DFT results

| formula | space group | functional | result |
|---|---|---|---|
| gamma-MoC | #187 | DFT-LDA | volume of the unit cell 20.09 Å³; number of atoms in the cell 2; volume per atom 10.05 Å³ |
| MoCo3 | #221 | SevenNet-0 (machine-learned potential) | volume of the conventional unit cell (4 atoms) 46.54 Å³ |
| AsSeI | #12 | r²SCAN+rVV10 | volume of the unit cell (Z = 4) 349.2 Å³ |
| GeHfN2O | #8 | DFT (PBEsol) | unit cell volume 174.7 Å³; number of atoms in the cell 10 |
| Ti2NbB4 | Immm | r2SCAN meta-GGA | unit-cell volume (14 atoms) 139.2 Å³ |
| NiMn2Se3 | #193 | r2SCAN meta-GGA | volume of the conventional unit cell 225.0 Å³; number of atoms in the cell 12; volume per atom 18.75 Å³ |
| NiCu3 | Pmm2 | PET-OMat-S (machine-learned potential) | cell volume (4 atoms) 45.97 Å³ |
| SnPo | #160 | r²SCAN+rVV10 | cell volume V (hexagonal axes) 205.8 Å³; number of atoms in the cell 6; volume per atom 34.30 Å³ |